Electron carriers in SnGeP$_{2}$O$_{8}$ (No. 12) was studied in HSE06 with spin–orbit coupling, where its thermoelectric power at 900 K and a carrier density of 1e+18 cm⁻³ equals -747 uV/K, its thermoelectric power at 900 K and a carrier density of 1e+19 cm⁻³ equals -549 uV/K, its thermoelectric power at 900 K and a carrier density of 1e+20 cm⁻³ equals -355 uV/K and its thermoelectric power at 900 K and a carrier density of 1e+21 cm⁻³ equals -174 uV/K. Within PBEsol, the Sc-Ru-Cu-Zn compound Sc$_{4}$RuCu$_{2}$Zn (No. 166) is found to have a bulk elastic modulus of 105 GPa. Within r²SCAN with HSE06 band edges, interstitial calcium (Ca$_\text{i}$) in CaSc$_{2}$S$_{4}$ (calcium scandium sulfide) (No. 62) (in the growth that favours it most) (remark: further charges may be stable) is found to have an E$_{form}$ at the VBM (q = +2) of 0.31 eV, an E$_{form}$ at the VBM (q = +1) of 2.48 eV and an E$_{form}$ at the VBM (q = 0) of 4.72 eV. C$_{13}$H$_{16}$N$_{4}$O$_{4}$S (No. 2) was studied in r²SCAN+rVV10, where its H–O nearest-neighbor distance equals 0.97 angstrom, its H–N nearest-neighbor distance equals 1.02 angstrom, its C–H nearest-neighbor distance equals 1.08 angstrom, its O–N nearest-neighbor distance equals 1.23 angstrom, its C–O nearest-neighbor distance equals 1.24 angstrom and its C–N nearest-neighbor distance equals 1.33 angstrom. MgRhIn3 (Cmcm) was studied in r2SCAN, where its Bader volume averaged over Mg sites equals 7.2 Å³, its Bader volume averaged over Rh sites equals 24.5 Å³ and its Bader volume averaged over In sites equals 24.6 Å³. Within r²SCAN+rVV10 shifted to the HSE06 gap, UI2F (No. 160) is found to have a RI at 589 nm (polarization ⊥ c) of 2.44 and an index of refraction for c-polarized light (589 nm) of 2.24. Within r²SCAN+U, CoFeV$_{4}$O$_{12}$ (cobalt iron vanadium oxide) (No. 1) is found to have a formation energy of -2.2 eV/atom. BaCu2SiSeS3 (P1) was studied in r2SCAN (remark: signs depend on the cell's orientation), where its electronic term of the EO tensor element r$_{32}$ equals 1.96 pm/V, its electronic term of the EO tensor element r$_{22}$ equals -1.80 pm/V, its electronic term of the EO tensor element r$_{53}$ equals 0.89 pm/V, its electronic term of the EO tensor element r$_{43}$ equals 1.51 pm/V, its electronic term of the EO tensor element r$_{31}$ equals 1.11 pm/V and its electronic term of the EO tensor element r$_{61}$ equals -0.96 pm/V.